First-principles data

NaB6C6N12H30I (R-3) was studied in r2SCAN with spin–orbit coupling, where its Δ_SO equals 0.83 eV, its SOC-induced valence-band spin splitting equals 0.00 meV, its valence-band spin-splitting constant equals 0.00 eV Å, its spin-splitting energy ΔE (CB) equals 0.00 meV and its SOC-induced spin-splitting parameter α (conduction band) equals 0.00 eV Å.